DFT results

| formula | symmetry | theory | unit cell volume [Å³] | number of atoms in the cell |
|---|---|---|---|---|
| Sr$_2$Al$_2$O$_5$ | Ima2, no. 46 | r²SCAN+rVV10 | 443.5 | 36 |